tetragonal Na<sub>2</sub>CuNiF<sub>6</sub> (space group P4mm) by PBE+U → unit cell volume 127.7 Å³, number of formula units Z 1, volume per atom 12.77 Å³